DFT results

compound	space group	functional	distance to the next valence band [eV]
Ba3Si4P6	P21/m	DFT-r2SCAN	0.21